Computed values

Ni2PdIn4 [R-3m] / PBEsol / unit cell volume (hexagonal axes, Z = 3): 396.2 Å³
H4 Na1 O8 Si2 Y1 [P1] / HSE06 / unit cell volume: 152.6 Å³ / number of formula units Z: 1 / volume per atom: 9.540 Å³